Calculated properties

Q: What does r2SCAN meta-GGA give for RbAu(IO3)4 in C2 (at a temperature of 600 K)?
A: The cubic-to-harmonic force ratio in percent at classical thermal displacements is 23, the 4ph percentage of the scattering rate of heat-carrying modes is 22 and the percent of lattice heat conduction due to interband phonon tunneling is 52.

Q: What does r2SCAN+U give for CrTiWO6 in P42nm (at 300 K)?
A: The cubic-to-harmonic force ratio in percent at classical thermal displacements is 14, the 4ph percentage of the scattering rate of heat-carrying modes is 8 and the percent of lattice heat conduction due to interband phonon tunneling is 6.